Au2SiTe4 (I-42m, #121)
functional: r2SCAN+rVV10
wavelength of the reflectance dip: 530 nm
reflectance at the dip minimum: 21 %

VMnAl2 (F-43m)
functional: r²SCAN
wavelength of the reflectance dip: 470 nm
reflectance at the dip minimum: 42 %

SrLaAuZn (F-43m, #216)
functional: r²SCAN
wavelength of the reflectance dip: 700 nm
reflectance at the dip minimum: 55 %

Y2NiIr3Ga4 (P-4m2, #115)
functional: r²SCAN
wavelength of the reflectance dip: 490 nm
reflectance at the dip minimum: 51 %